Computed values

1. rock-salt PbTe: PBEsol shear modulus (Hill average) 27.32 GPa, Young's modulus (Hill average) 68.23 GPa, elastic constant C11 126.3 GPa, elastic constant C12 4.73 GPa, elastic constant C44 14.92 GPa, highest zone-centre vibration of the computed cell 81.71 cm⁻¹; vs expt.: shear modulus 21.1 GPa (300 K, from measured sound speeds, ultrasonic pulse-echo), Young's modulus 54.1 GPa (300 K, from measured sound speeds, ultrasonic pulse-echo), C11 104 GPa (ultrasound velocity), C12 7.68 GPa (rock salt, single crystal), C44 13 GPa (altaite, 298 K)